Simulation summary

- ReMoS₂Se₂ (P6̄m2, No. 187): PBE+D3(BJ) cell volume (Z = 1) 107.6 Å³
- HgPb₂S₃ (C2/m, No. 12): HSE cell volume V (12 atoms) 312.0 Å³, volume per atom 26.00 Å³
- Cs2AgSbBr6 (P4/mmm): GGA-PBEsol conventional cell volume 345.2 Å³, number of atoms in the cell 10
- Ta₂TiCN₂ (P3̄m1, No. 164): WC unit cell volume 62.06 Å³, number of formula units Z 1, volume per atom 10.34 Å³
- Cd₂MgBeTe₄ (P4̄2m, No. 111): PET-OMAD-S (machine-learned potential) unit-cell volume 244.5 Å³, number of formula units Z 1
- Sr₂Se₃ (I4₁md, No. 109): SOGGA unit-cell volume 535.0 Å³, number of atoms in the cell 20, volume per atom 26.75 Å³
- ZnPd₅Sb (P4/mmm, No. 123): r²SCAN unit cell volume 115.3 Å³, number of formula units Z 1
- GaPt₂Ti₃ (P4/mmm, No. 123): SG4 conventional cell volume 90.09 Å³, number of atoms in the cell 6
- Mo₃Ti₄ (C2/m, No. 12): r²SCAN unit-cell volume 225.2 Å³, number of atoms in the cell 14
- TaWSe₂Te₂ (P6̄m2, No. 187): rev-vdW-DF2 unit cell volume 142.6 Å³, number of formula units Z 1
- Zn₃Ir₂Y (P6/mmm, No. 191): HSE12s+SOC volume of the unit cell 101.4 Å³, number of atoms in the cell 6, volume per atom 16.89 Å³
- AlInRb₂S₄ (P2/m, No. 10): optPBE-vdW cell volume 193.7 Å³, number of formula units Z 1